Computed values

Within DFT (r2SCAN), LaYPdGa in Amm2 is found to have a bulk modulus K of 69 GPa.
Sr2NiH6 in Cmce was studied in r2SCAN shifted to the HSE06 gap, where its calculated absorption onset relative to the band gap equals 0.05 eV, its energy at which direct absorption first reaches 10 per micrometre equals 2.36 eV, its α at 589 nm (direct transitions only) equals 0.00 per μm and its photovoltaic efficiency limit of a 0.5 μm film from direct optical transitions equals 15.3 %.
RbGdSe2 in R-3m (at 600 K) was studied in r2SCAN+rVV10, where its frequency at 50% cumulative lattice thermal conductivity for 100 nm grains equals 56 1/cm and its frequency at 90% cumulative lattice thermal conductivity for 100 nm grains equals 111 1/cm.
Within r2SCAN on a learned potential's paths, zinc interstitial migration in ZnGa2O4 in Imma (ion charge: 2, path: the easiest) is found to have a barrier height for migration of 0.10 eV.
Within DFT (r2SCAN), ScCr4Al8 in I4/mmm is found to have a closest Cr–Cr contact distance of 2.58 Å, a Cr–Al nearest-neighbor distance of 2.59 Å and a Sc–Al nearest-neighbor distance of 3.08 Å.
CaZrSiO5 in C2/c was studied in hybrid DFT (HSE06), where its ε_∞ equals 3.28, its refractive index n equals 1.81, its refractive index anisotropy (Δn) equals 0.075, its sub-bandgap reflectance equals 0.083 and its electronic polarizability equals 10.6 Å³ per formula unit.
Within DD-RSH-CAM, a strontium vacancy defect (Vac_Sr) in Sr2LaGaO5 in Fmmm (site 8f at 0.25 0.25 0.25) is found to have a (-/0) level relative to the valence band maximum of 1.20 eV, a (-/0) level's depth below the conduction band minimum of 5.10 eV, a (2-/-) level relative to the valence band maximum of 1.96 eV and a (2-/-) level's depth below the conduction band minimum of 4.34 eV.
Rh5Cu in P4/mmm was studied in DFT (r2SCAN), where its mean Rh Bader volume equals 13.9 Å3 and its mean Cu Bader volume equals 10.8 Å3.
Within DFT (r2SCAN), Ag5SbS4 in Immm is found to have a silver 4d occupation number per atom of 9.8, an occupied Ag 4d band center relative to the valence band maximum of -4.22 eV, an antimony 5s occupation number per atom of 1.9, an occupied Sb 5s band center relative to the valence band maximum of -9.01 eV, an antimony 5p occupation number per atom of 2.2 and a sulfur 3p occupation number per atom of 4.9.
Cs2U2ZrSe6 in C2/m was studied in r2SCAN+rVV10, where its U-projected spin moment magnitude from a calculation with spin-orbit coupling equals 2.36 Bohr magnetons, its Zr-projected spin moment magnitude from a calculation with spin-orbit coupling equals 0.27 Bohr magnetons and its net μ_spin (SOC) equals 5.78 μB per formula unit.
monolayer SnO on a Mo(110) electrode was studied in r2SCAN+rVV10, where its W_ad (unrelaxed) equals 1.755 J/m², its equilibrium interlayer distance d_eq equals 2.573 Å, its contact work function equals 4.678 eV and its change in vacuum level upon adsorption of the 2D material equals -0.688 eV.
Within r2SCAN+U, MnFeV4O12 in C2 is found to have a local magnetic moment on Mn of 4.10 Bohr magnetons and a local magnetic moment on Fe of 3.44 Bohr magnetons.
CsTc3Se4Br2 in P2_1/c was studied in r2SCAN+rVV10, where its enthalpy of formation equals -0.94 eV atom⁻¹.
Within DFT (r2SCAN), SrNi2Cu4 in I4/mmm is found to have a reflectance at 450 nm of 53 %, a reflectance at 550 nm of 57 %, a reflectance at 633 nm of 59 % and a reflectance at 650 nm of 59 %.
RbLaIn2Cl6 in R3 was studied in r2SCAN+rVV10, where its ⟨q_Bader⟩(Rb) equals 0.86 e, its ⟨q_Bader⟩(La) equals 2.11 e, its ⟨q_Bader⟩(In) equals 0.79 e and its ⟨q_Bader⟩(Cl) equals -0.76 e.
Rh2Ir2Cu in P-3m1 was studied in DFT (r2SCAN) (remark: metallic, and in good metals electrons carry most of the heat), where its Pugh's ratio B/G equals 2.18, its v_l equals 5.33 km s⁻¹, its transverse speed of sound equals 2.84 km s⁻¹, its Debye sound velocity v_D equals 3.18 km s⁻¹, its Debye temperature θ_D equals 396 K and its κ_min equals 1.1 W/(m·K).
Within DFT (r2SCAN), the (103) surface of SrIr2As2 in I4/mmm (ending in Ir over As) is found to have a change in distance of the outermost Ir atoms from the slab midplane on relaxation of -0.64 Å.
TiGe2O6 in C2/c was studied in DFT (r2SCAN), where its ε_∞ equals 3.71, its ionic dielectric constant ε_ion equals 6.91, its refractive index n equals 1.93, its refractive index anisotropy (Δn) equals 0.096, its sub-bandgap reflectance equals 0.100 and its electronic polarizability equals 13.1 Å³ per formula unit.
Ga2GeS in I-42d was studied in r2SCANh (remark: without LO-TO splitting), where its top zone-centre optical mode equals 304 1/cm.
BaGeP2 in I-42d was studied in r2SCAN+rVV10, where its specific heat at constant volume at 298 K equals 0.336 J/g·K.
Within DFT (r2SCAN), Ce(CO3)2 in I-42d is found to have a m_h (∥ ab) of 3.0 m₀ and a c-axis hole mass m_h,c of 3.6 m₀.
Within DFT (r2SCAN), Pt5As2 in C2/c is found to have an unscreened intraband plasma energy of 3.36 eV, a smallest principal value of unscreened ħω_p of 2.95 eV, an energy of the lowest plasmon mode of 18.40 eV, a solar absorptivity of the opaque material of 41 %, a visible light transmittance of a 10 nm film of 20 % and a hyperbolic spectral bandwidth Δ(ħω) of 0.00 eV.
Within r2SCANh, SrCuO2 in Cmcm is found to have an enthalpy of formation of -1.96 eV atom⁻¹.
Within DFT (r2SCAN), TaNbPd4 in Cmmm is found to have an enthalpy of formation of -0.43 eV atom⁻¹.
The (0001) surface of Ni2SbTe2 in P63/mmc (no spin) was studied in DFT (r2SCAN), where its vacuum work function equals 4.85 eV.
Within DFT (LDA), Mn2TiSe4 in Cm (remark: doubtful: it includes the strain energy of another functional's geometry) is found to have an enthalpy of formation of -0.63 eV atom⁻¹.
Fe5GaIn2 in P4/mmm (at 15 GPa) was studied in DFT (PBEsol), where its volume equals 12.3 Å³/atom.
Sc2AsTe in P6_3/mmc was studied in DFT (r2SCAN), where its electrical resistivity of a square nanowire 8 nm wide at 300 K (r2SCAN) equals 29.7 μΩ cm.
Within r2SCAN+rVV10, C13H10BrN3O3 in P-1 is found to have an energy above the convex hull of 274 meV atom⁻¹, an atomisation energy per atom of 5.12 eV atom⁻¹ and a D_calc of 1.90 g/cm^3.
HfTiSn2C4 in P3m1 (-2% biaxial strain in the (11-20) plane) was studied in DFT (r2SCAN), where its minimum optical phonon frequency ω_min at the Γ point (imaginary modes negative) equals 60.90 1/cm, its ε_∞ (isotropic average) equals 10.77 and its long-wavelength index of refraction (isotropic average) equals 3.281.
Within DFT (r2SCAN), Li2MgHg3 in P4/mmm is found to have a ⟨q_Bader⟩(Li) of 0.87 e, a ⟨q_Bader⟩(Mg) of 1.54 e and a ⟨q_Bader⟩(Hg) of -1.09 e.
Within MS0, Ag2Cu3(001) surface in I4/mmm (8.7 Å film) is found to have a calculated bandgap energy of 0.00 eV.